First-principles data

Within r2SCAN, HfZrCN [R3m] is found to have an energy above hull (E<sub>hull</sub>) of 8 meV per atom, a cohesive energy of 7.66 eV/atom, a D(E<sub>F</sub>) of 0.23 per eV per atom, a Sommerfeld parameter γ from the bare DOS at E<sub>F</sub> of 2.20 mJ/(mol K²), a crystallographic density D<sub>x</sub> of 9.97 g/cm^3 and a formation energy per atom including spin-orbit coupling of -1.542 eV/atom.

SrCo<sub>2</sub>Al<sub>3</sub> [P6/mmm] was studied in PBEsol+DMFT, where its electronic specific-heat coefficient γ equals 15.732 mJ/(mol K²).

Within r2SCAN, Ag<sub>2</sub>Zn<sub>8</sub>Al<sub>3</sub> [P2/m] is found to have an energy above hull (E<sub>hull</sub>) of 91 meV per atom, a cohesive energy of 2.11 eV/atom, a D(E<sub>F</sub>) of 0.23 per eV per atom, a Sommerfeld parameter γ from the bare DOS at E<sub>F</sub> of 7.2 mJ/(mol K²) and a crystallographic density D<sub>x</sub> of 6.57 g/cm^3.

CrPt [P4/mmm] was studied in PBEsol+DMFT, where its electronic specific-heat coefficient γ equals 21.04 mJ/(mol K²).

Rb3InS3 [C2/m] was studied in r2SCAN+rVV10, where its vibrational entropy S<sub>vib</sub> at T = 50 K equals 58.8 J/(mol K), its vibrational entropy S<sub>vib</sub> at T = 100 K equals 133.7 J/(mol K), its vibrational entropy S<sub>vib</sub> at T = 200 K equals 233.8 J/(mol K), its vibrational entropy S<sub>vib</sub> at T = 298 K equals 298.9 J/(mol K), its vibrational entropy S<sub>vib</sub> at T = 600 K equals 417.9 J/(mol K) and its vibrational entropy S<sub>vib</sub> at T = 1000 K equals 506.8 J/(mol K).

Within r2SCAN, CuAl2-type Ta2Ni [I4/mcm] is found to have an energy above hull (E<sub>hull</sub>) of 0.0 meV per atom, a cohesive energy of 7.11 eV/atom, a D(E<sub>F</sub>) of 0.85 per eV per atom, a Sommerfeld parameter γ from the bare DOS at E<sub>F</sub> of 6.00 mJ/(mol K²), a crystallographic density D<sub>x</sub> of 15.06 g/cm^3 and a formation energy per atom including spin-orbit coupling of -0.263 eV/atom.

Ti5Ga2P2 [Cmce] was studied in r2SCAN, where its energy above hull (E<sub>hull</sub>) equals 88 meV per atom, its cohesive energy equals 4.85 eV/atom, its D(E<sub>F</sub>) equals 0.81 per eV per atom, its Sommerfeld parameter γ from the bare DOS at E<sub>F</sub> equals 17.19 mJ/(mol K²) and its crystallographic density D<sub>x</sub> equals 5.26 g/cm^3.

Li<sub>4</sub>MgRh<sub>2</sub>Ge [P-4m2] was studied in r2SCAN, where its energy above hull (E<sub>hull</sub>) equals 45 meV per atom, its cohesive energy equals 3.23 eV/atom, its D(E<sub>F</sub>) equals 0.27 per eV per atom, its Sommerfeld parameter γ from the bare DOS at E<sub>F</sub> equals 5.12 mJ/(mol K²) and its crystallographic density D<sub>x</sub> equals 4.93 g/cm^3.

B2 LaMg was studied in r2SCAN, where its vibrational entropy S<sub>vib</sub> at T = 50 K equals 14.6 J/(mol K), its vibrational entropy S<sub>vib</sub> at T = 100 K equals 35.4 J/(mol K), its vibrational entropy S<sub>vib</sub> at T = 200 K equals 64.8 J/(mol K), its vibrational entropy S<sub>vib</sub> at T = 298 K equals 83.6 J/(mol K), its vibrational entropy S<sub>vib</sub> at T = 600 K equals 117.8 J/(mol K) and its vibrational entropy S<sub>vib</sub> at T = 1000 K equals 143.0 J/(mol K). Experiment gives it a standard entropy of 22.35 cal/(mol K) (298 K).

Within r2SCAN+rVV10, a-Ge<sub>23</sub>S<sub>38</sub>Sb<sub>20</sub>Te<sub>19</sub> (remark: a learned potential made the glass) is found to have a vibrational entropy at 300 K of 4.70 k_B per atom and a zero point energy E<sub>ZP</sub> of 30.0 meV per atom.

RhVSe<sub>4</sub> [Cm] was studied in r2SCAN+rVV10, where its energy above hull (E<sub>hull</sub>) equals 23 meV per atom, its cohesive energy equals 4.28 eV/atom, its D(E<sub>F</sub>) equals 0.13 per eV per atom, its Sommerfeld parameter γ from the bare DOS at E<sub>F</sub> equals 1.80 mJ/(mol K²) and its crystallographic density D<sub>x</sub> equals 6.42 g/cm^3.

Within PBEsol, Al<sub>3</sub>As<sub>2</sub>N [Cmc2<sub>1</sub>] is found to have a mean electronic dielectric constant ε<sub>∞</sub> of 9.342, an average linear CTE at 300 K of 3.632 ppm/°C, a Grüneisen parameter at 300 K of 0.578, a heat capacity at 300 K under constant pressure of 122.04 J/(mol K), a standard entropy at 298.15 K of 133.92 J/(mol K) and an isotropically averaged refractive index n(λ → ∞) of 3.057.

Within r2SCAN, ScFeC [C2/m] is found to have an energy above hull (E<sub>hull</sub>) of 203 meV per atom, a cohesive energy of 5.64 eV/atom, a D(E<sub>F</sub>) of 0.40 per eV per atom, a Sommerfeld parameter γ from the bare DOS at E<sub>F</sub> of 2.82 mJ/(mol K²) and a crystallographic density D<sub>x</sub> of 5.35 g/cm^3.

Within PBEsol+DMFT, NbRuCoIr [F-43m] is found to have an electronic specific-heat coefficient γ of 29.136 mJ/(mol K²).

Nb<sub>6</sub>AlPb [Pm-3] was studied in PBEsol+DMFT, where its electronic specific-heat coefficient γ equals 35.032 mJ/(mol K²).

the compound Au<sub>7</sub>Ga<sub>2</sub> was studied in r2SCAN, where its volumetric change from elements to compound equals -4.11 %, its Δ<sub>f</sub>H equals -65.79 kJ/mol and its energy above the convex hull of competing phases equals 18.9 kJ/mol.

Ni<sub>2</sub>RhSi<sub>4</sub> [R-3m] was studied in r2SCAN, where its energy above hull (E<sub>hull</sub>) equals 75 meV per atom, its cohesive energy equals 5.23 eV/atom, its D(E<sub>F</sub>) equals 0.29 per eV per atom, its Sommerfeld parameter γ from the bare DOS at E<sub>F</sub> equals 4.76 mJ/(mol K²) and its crystallographic density D<sub>x</sub> equals 5.91 g/cm^3.

AgPd(SO<sub>4</sub>)<sub>2</sub> [C2/m] was studied in r2SCAN, where its constant-volume heat capacity (Cv, 50 K) equals 49 J/(mol K), its constant-volume heat capacity (Cv, 100 K) equals 100 J/(mol K), its constant-volume heat capacity (Cv, 200 K) equals 162 J/(mol K), its constant-volume heat capacity (Cv, 298 K) equals 203 J/(mol K), its constant-volume heat capacity (Cv, 600 K) equals 260 J/(mol K) and its constant-volume heat capacity (Cv, 1000 K) equals 283 J/(mol K).

ordered Na<sub>0.5</sub>Li<sub>0.5</sub>CrN<sub>2</sub> [I-4] was studied in r2SCAN, where its energy above hull (E<sub>hull</sub>) equals 127 meV per atom, its cohesive energy equals 4.12 eV/atom, its D(E<sub>F</sub>) equals 0.29 per eV per atom, its Sommerfeld parameter γ from the bare DOS at E<sub>F</sub> equals 2.72 mJ/(mol K²) and its crystallographic density D<sub>x</sub> equals 3.26 g/cm^3.

Within r2SCAN, Ti<sub>5</sub>Ru<sub>4</sub>Ga [P4/mmm] is found to have an energy above hull (E<sub>hull</sub>) of 34 meV per atom, a cohesive energy of 5.89 eV/atom, a D(E<sub>F</sub>) of 0.40 per eV per atom, a Sommerfeld parameter γ from the bare DOS at E<sub>F</sub> of 9.3 mJ/(mol K²) and a crystallographic density D<sub>x</sub> of 8.11 g/cm^3.

Within r2SCAN, MgPd<sub>14</sub>Sn [P4/mmm] is found to have an energy above hull (E<sub>hull</sub>) of 12 meV per atom, a cohesive energy of 4.15 eV/atom, a D(E<sub>F</sub>) of 1.05 per eV per atom, a Sommerfeld parameter γ from the bare DOS at E<sub>F</sub> of 39.8 mJ/(mol K²), a crystallographic density D<sub>x</sub> of 11.13 g/cm^3 and a formation energy per atom including spin-orbit coupling of -0.254 eV/atom.

Within r2SCAN, PtRhO<sub>4</sub> [Cmmm] is found to have an energy above hull (E<sub>hull</sub>) of 14 meV per atom, a cohesive energy of 4.52 eV/atom, a D(E<sub>F</sub>) of 0.39 per eV per atom, a Sommerfeld parameter γ from the bare DOS at E<sub>F</sub> of 5.46 mJ/(mol K²), a crystallographic density D<sub>x</sub> of 9.42 g/cm^3 and a formation energy per atom including spin-orbit coupling of -0.796 eV/atom.

Within r2SCAN, LiBa2Cu3Sb4 [P-4m2] is found to have an energy above hull (E<sub>hull</sub>) of 0.0 meV per atom, a cohesive energy of 3.40 eV/atom, a D(E<sub>F</sub>) of 0.35 per eV per atom, a Sommerfeld parameter γ from the bare DOS at E<sub>F</sub> of 8.4 mJ/(mol K²), a crystallographic density D<sub>x</sub> of 6.59 g/cm^3 and a formation energy per atom including spin-orbit coupling of -0.652 eV/atom.

Cr<sub>2</sub>MoVN<sub>4</sub> [P-6m2] (9% unlike-species pairs, P-6m2 ordering) was studied in PBEsol+DMFT, where its electronic specific-heat coefficient γ equals 16.072 mJ/(mol K²).